Computed values

tetragonal Sr2NiZn3Ga4 (space group P-4m2) by r2SCAN meta-GGA => formation energy relative to the convex hull 73 meV atom⁻¹, cohesion energy 2.78 eV atom⁻¹, total density of states (TDOS) at EF 0.48 per eV per atom, γ_band 11.2 mJ/(mol K²), density 6.02 g cm⁻³
tetragonal Y5Pd2Pt (space group I4/mcm) by r2SCAN meta-GGA => formation energy relative to the convex hull 53 meV atom⁻¹, cohesion energy 5.10 eV atom⁻¹, total density of states (TDOS) at EF 1.01 per eV per atom, γ_band 19.04 mJ/(mol K²), density 7.23 g cm⁻³, formation energy per atom including spin-orbit coupling -0.784 eV atom⁻¹